| formula | symmetry | system | functional | remark | result |
|---|---|---|---|---|---|
| O11Ta2TiTl2W | C2/c | - | DFT (r2SCAN) | - | ΔEf -2.57 eV atom⁻¹ |
| As2Ba2CuNi | P-6m2 | - | DFT (r2SCAN) | - | Im ε_inter at ħω = 3 eV 5.5; Im ε_inter at ħω = 5 eV 5.7 |
| C6H9Cl3O | P21/c | - | r²SCAN+rVV10 | - | energy above the ground-state hull 181 meV per atom; E_coh 4.17 eV atom⁻¹; ρ_calc 1.57 g/cm3 |
| LaPt4Bi | F-43m | - | DFT (r2SCAN) | - | minimum Pt–Pt interatomic distance 2.74 Å; shortest La–Pt bond length 3.22 Å; shortest Pt–Bi bond length 3.22 Å |
| In0.5625Ga0.4375As/AlAs0.5Sb0.5 on In0.625Al0.375As(001) | - | - | HSE06 + SOC | - | conduction band discontinuity ΔEc (positive if higher in AlAs0.5Sb0.5) 0.918 eV; valence band discontinuity ΔEv (positive if higher in In0.5625Ga0.4375As) 0.0926 eV; calculated Eg(In0.5625Ga0.4375As) 0.540 eV; calculated Eg(AlAs0.5Sb0.5) 1.55 eV |
| Zn3In2S6 | P3m1 | - | r²SCAN and r²SCAN+rVV10 | - | high-frequency dielectric constant 7.30; ionic part of the relative permittivity 5.21; real part of the refractive index 2.70; birefringence magnitude 0.114; below-bandgap Fresnel reflectance 0.211; electronic polarisability 37.9 Å³ per formula unit |
| HfZrO4 | Pc | La on Zr's site next to N on O's site, an ordered alloy | hybrid DFT (HSE06) | La_Zr–N_O(+4) has rearranged away from the named sites; La_Zr–N_O(+4) may not be converged | net spin magnetic moment ms at defect charge +4 0 μ_B |
| AgCdCuSe4Si | I-4 | CB electrons | r²SCAN + SOC | The undoped crystal's own electrons and holes change the coefficient by 10 μV/K or more up to 10¹⁸ per cm³ at 900 K, and the second set's often at heavier doping and lower temperature too. Those values hang on the gap, and on giving electrons and holes the same relaxation time. r2SCAN usually makes a gap too narrow. HSE06 gives these bands a gap of 1.32 eV | maximum power factor per unit relaxation time (PF/τ) for Seebeck magnitudes ≥ 100 μV/K at 900 K 6.5 ×10¹⁰ W/(m K² s) |
| tricalcium tungstate (Ca3WO6) | C2/m | - | PET-MAD-S 1.6+D3(BJ) (machine-learned potential) | - | lowest q = 0 optical phonon frequency ν_opt (minus sign if imaginary) 30.63 cm^-1 |
| GaNi3Zr2 | P63/mmc | - | DFT (r2SCAN) | - | (ρλ)_max (worst transport axis) 15.9 ×10⁻¹⁶ Ω m² |
| C18H12N6O4Zn | C2 | CB electrons | HSE06 + SOC | The electrons are so heavy that they may hop rather than move in bands, which the calculation assumes | peak thermoelectric power factor per relaxation time at 300 K 4.4 ×10¹⁰ W/(m K² s); peak thermoelectric power factor per relaxation time at 600 K 4.0 ×10¹⁰ W/(m K² s); peak thermoelectric power factor per relaxation time at 900 K 3.6 ×10¹⁰ W/(m K² s) |
| AgBr5CaK2 | Cmc21 | - | r²SCAN+rVV10 | - | root-mean-square displacement of potassium atoms along a at 298 K 0.163 Å; rms displacement of K along the b axis at 298 K 0.168 Å; r.m.s. amplitude of thermal vibration of K along the c-axis at T = 298 K 0.206 Å; root-mean-square displacement of silver atoms along a at 298 K 0.237 Å; rms displacement of Ag along the b axis at 298 K 0.351 Å; r.m.s. amplitude of thermal vibration of Ag along the c-axis at T = 298 K 0.237 Å |
| Cs2PdSb2 | Cmcm | - | r²SCAN+rVV10 | - | elastic stiffness constant C44 9.3 GPa; elastic stiffness constant C55 7.1 GPa; elastic stiffness constant C66 12.2 GPa |
| Al5As6In | C222 | - | DFT (PBEsol) | - | ΔEf -0.39 eV atom⁻¹ |
| MnNa2O4Y | C2/c | - | hybrid DFT (HSE06) | - | calculated Eg 3.84 eV |
| Ga2PoSe4 | I4/m | - | DFT (r2SCAN) | - | orientationally averaged effective hole mass (harmonic average) 0.830 m_e |